Calculated properties

r²SCAN gives TiCuGaAl (Pmmm, No. 47) a computed band-gap energy of 0.0 eV. r²SCAN+rVV10 with HSE06 band edges predicts that Zn vacancy in CsTmZnTe3 (Cmcm) (remark: further charges may be stable) has an unpaired-spin count for q = -1 of 1 and an unpaired-spin count for q = -2 of 0.00. r²SCAN gives TiMoHfC3 (P3m1) a lowest zone-centre optic mode frequency (negative when imaginary) of 56.22 cm^-1. LAK gives Nb$_2$CuSn (P4/mmm, No. 123) an average volume per atom of 18 Å³ per atom. r²SCAN+U predicts that CrTaO$_4$ (C2/m, No. 12) has an E$_f$ of -2.9 eV/atom. r²SCAN predicts that BaMg$_4$In (Cmcm, No. 63) has a bulk modulus of 30 GPa. r²SCAN gives Ca$_3$Cu$_3$(PO$_4$)$_4$ (P2$_1$/c, No. 14) a m$_e$* of 31.00 mₑ. r²SCAN with HSE06 band edges gives an AlFe gate on amorphous HfO$_2$ (remark: a learned potential made the glass; doubtful) a p-type Schottky barrier of 4.362 eV. r²SCAN gives YRh$_2$Ir$_3$ (P6/mmm, No. 191) a V$_{zz}$(Y) of 7.29 ×10²¹ V/m², an Y-site field-gradient asymmetry parameter of 0.00 and a Rh-site field-gradient asymmetry parameter of 0.00. HSE gives a pair made of a F interstitial and a Fe substitutional on Ga in wurtzite GaN (remark: Fe_Ga–F_i(+1) can rearrange into a lower defect; Fe_Ga–F_i can rearrange into a lower defect; F_i can rearrange into a lower defect) an association energy (Fe$_\text{Ga}$ (q = 0) + F$_\text{i}$ (q = +1) ⇌ (Fe$_\text{Ga}$–F$_\text{i}$) (q = +1), isolated defects minus complex) of -0.14 eV. r²SCAN gives TiGe$_2$ (P6$_2$22, No. 180) an elastic modulus c$_{11}$ of 259 GPa, an elastic modulus c$_{12}$ of 46.8 GPa, an elastic modulus c$_{13}$ of 48.6 GPa, an elastic modulus c$_{33}$ of 328 GPa and an elastic modulus c$_{44}$ of 80.4 GPa. r²SCAN + SOC gives hole-type charge carriers in α-HgI$_2$ a 300 K Seebeck coefficient when doped to 1e+18 carriers per cubic centimeter of 413 μV/K, a 300 K Seebeck coefficient when doped to 1e+19 carriers per cubic centimeter of 228 μV/K, a 300 K Seebeck coefficient when doped to 1e+20 carriers per cubic centimeter of 103 μV/K and a 300 K Seebeck coefficient when doped to 1e+21 carriers per cubic centimeter of 54 μV/K. r²SCAN with HSE06 band edges predicts that Si on V's site in Ca2V2O7 (C2/m) (remark: further charges may be stable) has a photoluminescence linewidth at 300 K for recombination of a conduction-band electron with the defect in charge state 0 of 0.65 eV. r²SCAN predicts that RhGe$_{13}$Si$_{17}$P (Pm, No. 6) has an occupation n_3p per Si atom of 2.7, a mean energy of the filled silicon 3p states measured from the Fermi level of -4.14 eV, an occupation n_3p per P atom of 3.5 and a mean energy of the filled phosphorus 3p states measured from the Fermi level of -4.43 eV. r²SCAN shifted to the HSE06 gap gives NaSn2(PO4)3 (R-3) a photon energy hν at the 1 per micron onset of direct absorption of 6.51 eV, a computed absorption edge offset above E$_g$ of 0.75 eV, a photon energy hν at the 10 per micron onset of direct absorption of 7.07 eV, a linear absorption coefficient (direct transitions, 589 nm) of 0.00 per μm and a limiting efficiency of a 0.5-micrometre-thick solar cell based on the direct absorption spectrum of 0.0 %. r²SCAN+rVV10 gives MgZr3Os2 (P4/mmm) a net magnetic moment μ of 0.0 μ_B/atom. r²SCAN predicts that Sr$_4$Ca$_3$Ag (P4/mmm, No. 123) has a V$_{zz}$(Ag) of -1.39 ×10²¹ V/m² and an Ag-site field-gradient asymmetry parameter of 0.00. r²SCAN with HSE06 band edges predicts that F on O's site in YCo3O6 (C2/m) (site 8j at 0.23 0.33 0.69) (remark: further charges may be stable) has a ZPL for capture of a valence-band hole (initial charge state 0) of 2.56 eV, a relaxation energy for hole capture in charge state 0 of 0.67 eV, an average phonon energy for hole capture in charge state 0 of 46 meV, a lower limit of the Huang-Rhys parameter for hole capture at q = 0 of 14.6, a classical barrier for nonradiative hole capture in charge state 0 of 1.32 eV and an E$_{em}$ (radiative h⁺ capture, initial charge 0) of 1.89 eV. r²SCAN+rVV10 gives C$_{12}$H$_{24}$CuN$_{10}$O$_8$ (P$\bar{1}$, No. 2) a Weiss temperature of -0.34 K. r²SCAN+rVV10 with HSE06 band edges predicts that ZnTe(110)/ScAl$_3$C$_3$(0001) has a VBO (film relative to the substrate) of 0.03 eV and a CBO (film relative to the substrate) of 1.34 eV. r²SCAN+rVV10 predicts that ZnGaSnSb3 (Imm2) (at 600 K) has a phononic part of the thermal conductivity of 5.4 W/mK, an isotope-pure lattice thermal conductivity (LTC) of 5.4 W/mK, a lattice thermal conductivity including grain-boundary scattering (100 nm grains) of 3.1 W/mK, a lattice heat diffusivity of 4.0 mm²/s, an isochoric heat capacity per unit volume of 1.35 MJ/(m³ K) and a heat-capacity-weighted anharmonic linewidth (% of frequency) of 2.0. HSE predicts that MgCN$_2$ (R$\bar{3}$m, No. 166) has a computed band-gap energy of 5.0 eV. HSE predicts that Mn on Hf's site in HfGe2O6 (C2/c) has a trap level E$_t$ − E$_v$ (−1/0) of 2.36 eV, a trap depth E$_c$ − E$_t$ (−1/0) of 3.60 eV, a trap level E$_t$ − E$_v$ (−2/−1) of 4.00 eV and a trap depth E$_c$ − E$_t$ (−2/−1) of 1.97 eV. GGA-PBEsol gives La$_2$CrMoO$_8$ (C2, No. 5) (uniaxial strain ε = +2% along [001]) a lowest zone-centre optic mode frequency (negative when imaginary) of 34.42 cm^-1.